Computed values

1. tetragonal Ca2Au3Zn4Ge (calcium gold zinc germanide) (P-4m2): r2SCAN meta-GGA Ge 4p electron count per atom (filled states) 3.7, occupied Ge 4p band centre relative to E_F -3.15 eV